DFT results

## Al2CO (space group P-6m2, No. 187)
CHGNet 0.3.0 (machine-learned potential) results
unit cell volume: 42.96 Å³
number of atoms in the cell: 4
volume per atom: 10.74 Å³

## K2LiSb3O9 (space group C2/c)
DFT (r2SCAN) results
unit cell volume: 1699 Å³
number of atoms in the cell: 120

## ZnRhRuSi (space group F-43m, No. 216)
DFT (r2SCAN) results
unit cell volume (Z = 4): 203.2 Å³

## GaZnAsS (space group R3m, No. 160)
hybrid DFT (HSE06) results
unit cell volume (hexagonal axes): 258.8 Å³
number of formula units Z: 3

## Nb3WAl2B2 (space group P3m1)
DFT (LDA) results
unit cell volume (8 atoms): 114.3 Å³

## Mg8Bi2O11 (space group P2, No. 3)
r2SCAN+U results
unit cell volume (Z = 3): 718.2 Å³

## Ag2PtPd3S6 (space group P-3m1, No. 164)
DFT (PBEsol) results
unit cell volume: 213.2 Å³
number of formula units Z: 1

## Tl2CsSb (space group Cmcm, No. 63)
r2SCAN+rVV10 results
unit cell volume (Z = 4): 592.6 Å³

## YLa5Te6 (space group C2/m, No. 12)
r2SCAN+rVV10 results
unit cell volume: 789.6 Å³
number of formula units Z: 2

## WAs2 (space group C2/m, No. 12)
PET-OMat-S (machine-learned potential) results
unit cell volume: 208.4 Å³
number of formula units Z: 4

## Ga6LiAs9 (space group F-43m, No. 216)
DFT (r2SCAN) results
unit cell volume (64 atoms): 1464 Å³

## matlockite-type SrFCl (space group P4/nmm, No. 129)
SCAN results
unit cell volume (Z = 2): 118.0 Å³
volume per atom: 19.66 Å³